First-principles data

Ag2ZrTeO6 (#148) was studied in a learned potential, quasi-harmonic to first order, at constant pressure, on a structure that the potential relaxed and DFT didn't, where its heat capacity at constant pressure at 300 K by a learned potential equals 200 J/(mol K).